Ag3Ga2Sn2 (#2) / r²SCAN / electrons per atom (filled shells, Sn 5s): 1.6 / band centre from the Fermi level (filled shells, Sn 5s): -6.76 eV / electrons per atom (filled shells, Sn 5p): 2.5 / band centre from the Fermi level (filled shells, Sn 5p): -3.13 eV